DFT results

crystal, space group, method, result
TiVMo3, No. 63, DFT-r2SCAN, magnitude of the V quadrupole coupling constant 0.842 MHz; maximum vanadium nuclear quadrupole resonance (NQR) frequency 0.175 MHz
Zn12ScZrTi4O7N11, No. 7, DFT-HSE06, theoretical band-gap energy 3.39 eV